Calculated properties

LiCaSb [Pnma]
functional: r2SCAN+rVV10
unit-cell volume (12 atoms): 290.8 Å³
volume per atom: 24.23 Å³

AlInSe2 [Cm]
functional: r2SCAN+D3(BJ)
unit-cell volume: 432.1 Å³
number of formula units Z: 4
volume per atom: 27.01 Å³

ZnCuGaAl [Cmme]
functional: r2SCAN+SOC
unit-cell volume: 229.7 Å³
number of atoms in the cell: 16
volume per atom: 14.36 Å³

InGaN2 [I-42d]
functional: DFT-r2SCAN
unit-cell volume: 213.1 Å³
number of formula units Z: 4

AlRuAs [P4/nmm]
functional: r2SCAN+SOC
unit-cell volume (6 atoms): 95.37 Å³

WAlCu [I4mm]
functional: PET-OMat-S (machine-learned potential)
unit-cell volume: 85.22 Å³
number of formula units Z: 2

YNiGa2 [Cmcm]
functional: MACE-MPA-0 (machine-learned potential)
unit-cell volume (16 atoms): 278.6 Å³

CaCdPb [P-62m]
functional: DFT-PBE
unit-cell volume: 258.5 Å³
number of atoms in the cell: 9